Computed values

rhombohedral Ni3S2Ti2 in R-3m / DFT (r2SCAN) / volume of the unit cell (hexagonal axes, Z = 3) 281.9 Å³
SrLaRu2Si2 in P4mm / DFT (r2SCAN) / volume of the unit cell 134.9 Å³ / number of formula units Z 1 / volume per atom 22.49 Å³
tetragonal CdHg2S4Zn in I-42m / PBEsol0+SOC / volume of the unit cell 370.4 Å³ / number of atoms in the cell 16 / volume per atom 23.15 Å³
Mg4VO5 in I4/m / SevenNet-l3i5 (machine-learned potential) (remark: not the ground state) / volume of the unit cell (Z = 2) 198.2 Å³
hexagonal Ag6AsN in P-6m2 / PET-OMat-S (machine-learned potential) / volume of the unit cell (8 atoms) 140.8 Å³ / volume per atom 17.60 Å³
rhombohedral MoSe6TaV2 in R3 / DFT (PBE) (remark: doubtful) / volume of the unit cell (hexagonal axes) 612.3 Å³ / number of formula units Z 3 / volume per atom 20.41 Å³
orthorhombic strontium monosilicide in Cmcm / DFT (r2SCAN) / volume of the unit cell 445.4 Å³ / number of formula units Z 8
orthorhombic MoO10TiV2 in Pmn21 / r2SCAN+U / volume of the unit cell 439.9 Å³ / number of atoms in the cell 28
monoclinic As2Ca6I3P in C2/m / r2SCAN+rVV10 / volume of the unit cell 720.5 Å³ / number of formula units Z 2
AgAlC2O6 in R-3 / MACE-MPA-0 (machine-learned potential) / volume of the unit cell (hexagonal axes) 323.1 Å³ / number of atoms in the cell 30
TaV2 in Cmcm / PET-OMAD-S (machine-learned potential) / volume of the unit cell (12 atoms) 174.6 Å³
hexagonal AgAlCo2 in P-6m2 / SevenNet-0 (machine-learned potential) / volume of the unit cell 53.43 Å³ / number of atoms in the cell 4
orthorhombic CaPbTe2 in Cmmm / DFT (LDA) / volume of the unit cell (Z = 2) 250.5 Å³
tetragonal C2InLu6Zn in P4/mmm / PET-OMat-S (machine-learned potential) / volume of the unit cell 216.1 Å³ / number of atoms in the cell 10
monoclinic Rh2SbSr2 in C2/c / r2SCAN+rVV10 / volume of the unit cell (Z = 4) 477.8 Å³
hexagonal AlO4RbSi in P63 / SevenNet-l3i5 (machine-learned potential) / volume of the unit cell 219.4 Å³ / number of formula units Z 2 / volume per atom 15.67 Å³